At the HSEsol level, Rb$_{2}$LiAs$_{7}$ [Cm] shows a unit-cell volume of 742.4 Å³, a number of formula units Z of 2 and a volume per atom of 37.12 Å³.
According to PBEsol, Al$_{3}$InNPAs$_{2}$ [Amm2] has a unit-cell volume (Z = 2) of 312.5 Å³.